DFT results

Within r2SCAN with HSE06 band edges, Be on B's site in CuBSeS (Cc) (in the growth that favours it most) is found to have a formation energy with Fermi level at valence band top (charge 0) of 0.69 eV and a formation energy with Fermi level at valence band top (charge -1) of 0.75 eV. Within r2SCAN+rVV10 and r2SCAN, PdSeS (P2₁2₁2₁) (remark: signs depend on the cell's orientation) is found to have a piezoelectric stress coefficient (e14) of 0.00 C/m², a piezoelectric stress coefficient (e25) of -0.01 C/m² and a piezoelectric stress coefficient (e36) of -0.03 C/m².